DFT results

LaCuIn6 (space group P4/mmm) | DFT-r2SCAN | reflectance at 450 nm: 68 % | reflectance at 550 nm: 64 % | reflectance at 633 nm: 64 % | reflectance at 650 nm: 63 %